sodium trifluorocuprate (NaCuF₃) [Pnma, orthorhombic] by r2SCAN+D4 => magnetic moment 0.20 μB/atom
BaNi₃O₄ [Cmmm, orthorhombic] by r2SCAN (remark: not the ground state) => magnetic moment 0.25 μB/atom
Rb₃Co(NO₃)Cl₄ [Pnma, orthorhombic] by r2SCAN+U => magnetic moment 0.00 μB/atom
Zr₈C₃N₂ [C2/m, monoclinic] by r2SCAN+rVV10 => magnetic moment 0.00 μB/atom
Ta₂Co₃Au₂ [R-3m, rhombohedral], (0001) slab, 13.3 Å thick film by LDA => magnetic moment 0.06 μB/atom
CoNi5 [C2/m] by r2SCAN => magnetic moment 0.91 μB/atom
Rb3Zr2I7 [Amm2] by r2SCAN+rVV10 => magnetic moment 0.06 μB/atom
CuF2 [Cmce], on the lattice of AuF2 by rVV10 => magnetic moment 0.19 μB/atom
PtIn [P6/mmm] by r2SCAN => magnetic moment 0.00 μB/atom
La₃Pt₄In₇ [C2/m, monoclinic] by r2SCAN => magnetic moment 0.00 μB/atom
GdHS [P6₃/mmc, hexagonal] by r2SCAN => magnetic moment 0.00 μB/atom
Cs₂KAuF₆ [Fm-3m, cubic] by r2SCAN => magnetic moment 0.00 μB/atom
ordered TiMnIrGa₀.₅Al₀.₅ [P-4m2, tetragonal], in the unit cell of Ti₂Mn₂Co₂GaAl by r2SCAN (remark: doubtful) => magnetic moment 0.66 μB/atom
L12 LuPt₃ by BEEF-vdW => magnetic moment 0.00 μB/atom
AlNbO₃ [Pmn2₁, orthorhombic] by r2SCAN => magnetic moment 0.00 μB/atom
Bi₆VO₁₂ [R-3, rhombohedral] by r2SCAN => magnetic moment 0.00 μB/atom